With rev-vdW-DF2, we obtain for diphosphorus triselenide (P₂Se₃) (P3̄m1) a ΔEf of 0.04 eV per atom.
With r²SCAN+rVV10, we obtain for V_Pd[0] in K₂Pd₃S₄ (Fddd) a change in net spin moment caused by a single vacancy of 0.00 Bohr magnetons.
Calculations on Ti₄FeNi (F4̄3m) with r2SCAN yield a partial DOS of Ti 3d states at EF per eV and Ti atom of 0.56, a partial DOS of Fe 3d states at EF per eV and Fe atom of 0.37 and a partial DOS of Ni 3d states at EF per eV and Ni atom of 0.19.
Calculations on ScTi₃Cu₂ (P4mm) with r2SCAN yield a largest magnetic moment from the spin density integrated over an atomic sphere of 0.53 Bohr magnetons.